tricesium hexafluoroscandate (space group I4/m)
functional: PBEsol
ε(0): 10.6

MgPtTeO6 (space group P-31c)
functional: r2SCAN
ε(0): 9.5

CuP4O11 (space group P-1)
functional: r2SCAN and HSE06
ε(0): 5.3

Bi2MgO4 (space group P42/mbc)
functional: r2SCAN
ε(0): 12.7

MnPS3 (space group R-3)
functional: PBEsol+U
ε(0): 9.3

BiYO4 (space group P21/c)
functional: r2SCANh
ε(0): 18.0

Cu2SrF8 (space group C2/m)
functional: r2SCAN and r2SCAN+rVV10
ε(0): 5.9

SnAl2O4 (space group Ama2)
functional: r2SCAN
ε(0): 10.7